Calculated properties

Within r2SCAN, monoclinic ZnTi5N6 (C2/m) is found to have a cell volume V of 229.0 Å³ and a number of formula units Z of 2.
bcc In was studied in PBEsol, where its unit cell volume equals 50.64 Å³ and its number of atoms in the cell equals 2.